Simulation summary

Rb₃InNp₂S₆ (space group #12) was studied in r2SCAN+rVV10, where its magnetic moment equals 0.67 μB/atom.

Within r2SCAN with HSE06 band edges, interstitial hydrogen in K₂Ge(IO₃)₆ (space group #148) (equilibrated with the crystal's decomposition phases) is found to have a formation energy with Fermi level at valence band top (charge +1) of -1.26 eV, a formation energy with Fermi level at valence band top (charge 0) of 1.69 eV and a formation energy with Fermi level at valence band top (charge -1) of 4.32 eV.

Within GGA-PBEsol, PtFe₄Ni₃ (space group #5) (uniaxially strained by +4.5% along [100]) is found to have a calculated band gap of 0.00 eV.

Within r2SCAN meta-GGA, Ti8ZnSb2 (space group C2/m) is found to have a plasma frequency of 1.32 eV, a rms Fermi velocity of 1.33 ×10⁵ m/s, a resistivity times mean free path of 40.2 ×10⁻¹⁶ Ω m², a lowest plasma frequency of 1.26 eV, a highest plasma frequency of 1.35 eV and a resistivity times mean free path along best axis of 37.5 ×10⁻¹⁶ Ω m².

HfNb₂Si₂C₅ (space group #160) was studied in r2SCAN meta-GGA, where its volume equals 13.0 Å³/atom.

Interstitial Ar in B-Ta2O5 (space group C2/c) was studied in r2SCAN with HSE06 band edges (remark: further charges may be stable), where its unpaired electrons (charge +3) equals 1 and its unpaired electrons (charge 0) equals 0.00.

Within r2SCAN+rVV10 shifted to the HSE06 gap, BaBiAuSe₃ (space group #11) is found to have a calculated onset above band gap of 0.15 eV, an onset of direct absorption at 10 per μm of 2.75 eV, a direct absorption at 589 nm of 4.6 per μm and an efficiency of an ideal solar cell 0.5 μm thick by direct absorption of 24.9 %.

LaNiCu (space group #12) was studied in r2SCAN meta-GGA, where its plasma frequency equals 3.56 eV, its rms Fermi velocity equals 3.52 ×10⁵ m/s, its resistivity times mean free path equals 14.8 ×10⁻¹⁶ Ω m², its lowest plasma frequency equals 3.21 eV, its highest plasma frequency equals 4.06 eV and its resistivity times mean free path along best axis equals 12.0 ×10⁻¹⁶ Ω m².

Aluminum-site zinc (next to 3 P and 1 Sb) in ordered Ga₀.₇₅Al₀.₂₅P₀.₇₅Sb₀.₂₅ (space group #156) (1/6 substitution) was studied in r2SCAN meta-GGA, where its lattice constant a equals 3.946 Å, its lattice constant c equals 26.37 Å, its mean distance from the doped site to its 4 nearest neighbours equals 2.459 Å and its change in volume per atom equals -0.457 %.

Sr₃La₄O₉ (space group #146) was studied in r2SCAN meta-GGA, where its density equals 5.37 g/cm³.

Within HSE06 hybrid DFT, gallium-site aluminum paired with oxygen-site chlorine in monoclinic gallia is found to have a binding energy (positive if they attract) (Fermi level at the host's own trapped hole's level) of -0.05 eV, a binding energy (positive if they attract) (Fermi level at mid-gap) of -0.05 eV, a binding energy (positive if they attract) (Fermi level at the conduction band's bottom) of -0.05 eV and a binding energy (positive if they attract) (between neutral defects) of -0.05 eV.

Within r2SCAN meta-GGA, FeRu (space group #123) is found to have a mean Bader basin volume (Fe) of 10.1 Å³ and a mean Bader basin volume (Ru) of 16.0 Å³.